Calculated properties

formula	symmetry	method	result
lithium vanadium oxide LiVO₂	C2/m	r²SCAN+U	cell volume V 71.52 Å³; number of atoms in the cell 8
HfVO4	I41md	MACE-MPA-0 (machine-learned potential)	cell volume V (Z = 4) 278.5 Å³
AuSbSe₂	P3m1	r²SCAN	cell volume V (Z = 1) 118.4 Å³
sodium sulfide NaS	P6̄m2	LDA	cell volume V 84.85 Å³; number of atoms in the cell 4; volume per atom 21.21 Å³
tin niobium titanium oxide Sn₂NbTiO₆	I4mm	PBEsol	cell volume V (Z = 2) 258.4 Å³
WPt3	Pm-3m	r²SCAN	cell volume V 61.56 Å³; number of formula units Z 1; volume per atom 15.39 Å³
CaPtAl	Cmcm	r²SCAN	cell volume V 243.7 Å³; number of formula units Z 4
cesium cadmium telluride Cs₂Cd₃Te₄	Ibam	vdW-DF-cx	cell volume V (36 atoms) 1343 Å³
NaClO4	F-43m	r²SCAN	cell volume V (24 atoms) 617.0 Å³; volume per atom 25.71 Å³
lead tin selenide PbSnSe₂	Amm2	rev-vdW-DF2	cell volume V (8 atoms) 222.1 Å³
CrF3	R-3c	r²SCAN+U	cell volume V (hexagonal axes, 24 atoms) 278.6 Å³
V3Se4	C2/m	PET-OMat-S (machine-learned potential)	cell volume V 252.5 Å³; number of atoms in the cell 14
Nb₄Si₃GeS₄	I4̄2m	r²SCAN+D3(BJ)	cell volume V 372.1 Å³; number of atoms in the cell 24
SnSiO₄	Cmmm	PET-OMAD-S (machine-learned potential)	cell volume V 119.2 Å³; number of atoms in the cell 12
lithium barium bromide LiBaBr₃	Ama2	r²SCAN+rVV10	cell volume V (Z = 4) 575.2 Å³
plutonium gold silicide PuAu₂Si₂	I4/mmm	r²SCAN	cell volume V (Z = 2) 187.1 Å³
CdCu₂SiS₂Te₂	Fmm2	PET-OMAD-S (machine-learned potential)	cell volume V (32 atoms) 727.2 Å³
Fe-Pt compound FePt₄	I4/m	HSE12	cell volume V (Z = 2) 149.0 Å³
WOSCl	C2	r²SCAN+rVV10	cell volume V 306.1 Å³; number of formula units Z 4
tungsten hydride WH	P6₃/mmc	MACE-MPA-0 (machine-learned potential)	cell volume V 35.57 Å³; number of atoms in the cell 4
N₃S₃Cl₃	R3m	r²SCAN+D4	cell volume V (hexagonal axes, 27 atoms) 587.0 Å³
cadmium lead oxide Cd₃Pb₅O₈	Imm2	PBE+D3(BJ)	cell volume V (32 atoms) 609.7 Å³
CsK₃Ag₂SbBi	Pm	PET-MAD-S 1.6 (machine-learned potential)	cell volume V (8 atoms) 297.1 Å³
Sc-Mn-Zn-Cd compound Sc₂Mn₃Zn₂Cd₂	Fmm2	HSE06	cell volume V (36 atoms) 570.9 Å³